Calculated properties

Q: What does r2SCAN give for Y₃CuGeS₇ (space group P6₃) (at 300 kelvin)?
A: The phonon frequency at which cumulative κ_lat reaches 50% of the total is 42 cm^-1 and the phonon frequency at which cumulative κ_lat reaches 90% of the total is 92 cm^-1.

Q: What does r2SCAN with spin–orbit coupling give for holes in CuCdAlS3 (space group Cm) (remark: The undoped crystal's own electrons and holes change the coefficient by 10 μV/K or more up to 10¹⁸ per cm³ at 900 K, and the second set's often at heavier doping and lower temperature too. Those values hang on the gap, and on giving electrons and holes the same relaxation time. r2SCAN usually makes a gap too narrow. HSE06 gives these bands a gap of 1.93 eV)?
A: The peak relaxation-time-normalized power factor at 300 K is 14 ×10¹⁰ W/(m K² s), the peak relaxation-time-normalized power factor at 600 K is 24 ×10¹⁰ W/(m K² s) and the peak relaxation-time-normalized power factor at 900 K is 32 ×10¹⁰ W/(m K² s).

Task: estimate the r2SCAN result for Ca₆Pd₂Si (space group P6̄2m).
Answer: palladium 4d occupation number per atom 9.7, E_F-referenced center of mass of the occupied Pd 4d partial DOS -2.75 eV, silicon 3p occupation number per atom 4.4 and E_F-referenced center of mass of the occupied Si 3p partial DOS -1.87 eV

Q: What does r2SCAN give for TaRhSn (space group F-43m)?
A: The energy above hull (E_hull) is 0.0 meV per atom, the crystal binding energy relative to isolated atoms is 6.08 eV atom⁻¹, the ρ_calc is 11.47 g/cm³ and the formation energy E_f calculated with spin–orbit coupling (SOC) is -0.522 eV atom⁻¹.

Task: estimate the r2SCAN result for L10 PtCd.
Answer: electronic density of states N(E_F) with SO coupling 0.26 per eV per atom

Q: What does vdW-DF3-opt2 give for CsCdInS₃ (space group Cmcm)?
A: The calculated band-gap energy is 1.30 eV.

Q: What does PBEsol give for Fe2Al3 (space group P-3m1) (remark: not the ground state)?
A: The min. optical phonon freq. at Γ (imag. as negative) is 124.0 cm^-1.

Task: estimate the r2SCAN result for GdAg₂Zn₃ (space group P6/mmm).
Answer: color coordinate L* 81, CIELAB a* (+ red, − green) 1, b* coordinate in CIELAB colour space 20 and metric chroma C*_ab 20

Q: What does r2SCAN give for TiRhIrZn (100) (space group F4̄3m) (terminated by a half layer of RhIr, with TiZn beneath)?
A: The γ_surf is 2.72 J/m^2.

Q: What does PBEsol give for Ti₄MnAg₃ (space group P4/mmm)?
A: The magnetic moment per atom is 0.18 μ_B/atom.

Q: What does r2SCAN+rVV10 shifted to the HSE06 gap give for C10H10Br2N2O3 (space group P-1)?
A: The threshold energy for direct absorption of 1 per micrometer is 4.29 eV, the calculated energy difference ΔE (absorption onset minus band gap) is 0.16 eV, the threshold energy for direct absorption of 10 per micrometer is 4.29 eV, the direct optical absorption coefficient α at λ = 589 nm is 0.00 per μm and the theoretical maximum power conversion efficiency of a 0.5 μm thick solar cell from direct absorption is 0.0 %.

Q: What does MACE-MPA-0 (machine-learned potential) give for RbK₂Cu₃AsP (space group R3m)?
A: The bulk modulus B is 21 GPa.

Q: What does DD-RSH-CAM give for the Mg_La defect in lanthanum oxyorthosilicate (space group P2₁/c) (on the 4e position, fractional coordinates 0.01, 0.12, 0.23)?
A: The (2+/+) level relative to the valence band maximum is 2.17 eV, the (2+/+) level's depth below the conduction band minimum is 5.54 eV, the (+/-) level relative to the valence band maximum is 2.61 eV and the (+/-) level's depth below the conduction band minimum is 5.10 eV.

Q: What does HSE06 with spin–orbit coupling give for AlAs₁₋ₓSbₓ (x = 0.3125)/GaAs₁₋ₓSbₓ (x = 0.6875) (substrate: AlAs₀.₆₈₇₅Sb₀.₃₁₂₅(001))?
A: The conduction-band offset (GaAs₀.₃₁₂₅Sb₀.₆₈₇₅ minus AlAs₀.₆₈₇₅Sb₀.₃₁₂₅) is -0.091 eV, the valence-band offset (AlAs₀.₆₈₇₅Sb₀.₃₁₂₅ minus GaAs₀.₃₁₂₅Sb₀.₆₈₇₅) is -0.819 eV, the calculated band gap E_g of AlAs₀.₆₈₇₅Sb₀.₃₁₂₅ is 1.599 eV and the calculated band gap E_g of GaAs₀.₃₁₂₅Sb₀.₆₈₇₅ is 0.689 eV.

Q: What does r2SCAN give for CdBe₄S₂Se₃ (space group R3m)?
A: The min. optical phonon freq. at Γ (imag. as negative) is 44.13 cm^-1, the average electronic part of the relative permittivity is 5.511, the directionally averaged long-wavelength refractive index is 2.348 and the birefringence n_∥ − n_⊥ relative to the optic axis is 0.061.

Q: What does r2SCAN give for Rb₂NaInF₆ (space group I4/m) ((110) biaxial strain, ε = +1.2%) (remark: doubtful)?
A: The min. optical phonon freq. at Γ (imag. as negative) is 37.93 cm^-1, the average electronic part of the relative permittivity is 2.078 and the directionally averaged long-wavelength refractive index is 1.441.

Q: What does r2SCAN+U give for SrCr₂SnO₆ (space group R3) (at 300 kelvin)?
A: The intragrain lattice thermal conductivity along a for a grain size of 100 nm is 5.2 W/m·K, the intragranular κ_lat along the b axis (grain size 100 nm) is 5.2 W/m·K and the lattice thermal conductivity along the c axis within a single 100 nm grain is 5.0 W/m·K.

Task: estimate the r2SCAN+U result for KCrCl2F (space group P4/mmm).
Answer: EFG tensor eigenvalue V_zz for F 11.5 ×10²¹ V/m² and fluorine electric field gradient (EFG) asymmetry parameter 0.00

Task: estimate the r2SCAN result for nickel (space group P6₃/mmc).
Answer: imaginary part of the interband dielectric function at 0.5 eV 70, imaginary part of the interband dielectric function at 0.75 eV 49, imaginary part of the interband dielectric function at 1 eV 42, imaginary part of the interband dielectric function at 1.25 eV 39, imaginary part of the interband dielectric function at 1.5 eV 29 and imaginary part of the interband dielectric function at 2 eV 24

Q: What does r2SCAN give for AgAl4 (space group R-3m)?
A: The ρλ figure of merit for c-axis transport is 8.692 10⁻¹⁶ Ω m².

Q: What does r2SCAN give for CaBe₂N₂ (space group I4/mcm) (at 600 kelvin)?
A: The intragrain lattice thermal conductivity along a for a grain size of 100 nm is 9.7 W/m·K, the intragranular κ_lat along the b axis (grain size 100 nm) is 9.7 W/m·K and the lattice thermal conductivity along the c axis within a single 100 nm grain is 3.4 W/m·K.

Task: estimate the r2SCAN with spin–orbit coupling result for BaCa3Te4 (space group P63/mmc).
Answer: VB spin splitting 0.00 meV, valence-band spin-splitting coefficient α 0.00 eV Å, spin splitting Δ_CB 0.00 meV and linear spin-splitting coefficient of the conduction band 0.00 eV Å

Task: estimate the LDA result for NbTaSnSe₆ (space group P3m1).
Answer: density of states within about 0.2 eV of the Fermi energy 0.456 states/eV per atom

Task: estimate the r2SCAN+U result for Tl₄Mn₃InF₁₂ (space group Im3̄m).
Answer: mean Bader atomic volume of thallium 26.9 Å3, mean Bader atomic volume of manganese 9.7 Å3, mean Bader atomic volume of indium 14.4 Å3 and mean Bader atomic volume of fluorine 14.0 Å3